First-principles data

Compound; Symmetry; Method; Result
YTcO4Br; C2/m; HSE06 hybrid DFT; largest unsigned sphere-projected magnetic moment among technetium sites 0.42 μB
C4H6CuO5; Pmn21, orthorhombic; HSE06 hybrid DFT; largest unsigned sphere-projected magnetic moment among copper sites 0.77 μB
Na2CuPt2O6; C2/m; HSE06 hybrid DFT; largest unsigned sphere-projected magnetic moment among copper sites 0.76 μB
C5H3ClCuN2O2; Pc, monoclinic; HSE06 hybrid DFT; largest unsigned sphere-projected magnetic moment among copper sites 0.72 μB
K2CrCl3F; Immm, orthorhombic; HSE06 hybrid DFT; largest unsigned sphere-projected magnetic moment among chromium sites 3.12 μB
Li15Ta16O48; R3, rhombohedral; HSE06 hybrid DFT; largest unsigned sphere-projected magnetic moment among oxygen sites 0.15 μB
MgPd2F8; C2/m, monoclinic; HSE06 hybrid DFT; largest unsigned sphere-projected magnetic moment among palladium sites 0.61 μB
NaMgUBr6; P-31c, trigonal; HSE06 hybrid DFT; largest unsigned sphere-projected magnetic moment among uranium sites 2.79 μB
CoFeSb4O12; Cmmm; HSE06 hybrid DFT; "largest unsigned sphere-projected magnetic moment among iron sites 3.47 μB; largest unsigned sphere-projected magnetic moment among cobalt sites 2.63 μB"
TlSrTiBr6; Cc, monoclinic; HSE06 hybrid DFT; largest unsigned sphere-projected magnetic moment among titanium sites 0.87 μB
LiCuMnO4; Imma, orthorhombic; HSE06 hybrid DFT; "largest unsigned sphere-projected magnetic moment among manganese sites 2.68 μB; largest unsigned sphere-projected magnetic moment among copper sites 1.07 μB; largest unsigned sphere-projected magnetic moment among oxygen sites 0.31 μB"
Ag2Co3(P2O7)2; P-1, triclinic; HSE06 hybrid DFT; largest unsigned sphere-projected magnetic moment among cobalt sites 2.66 μB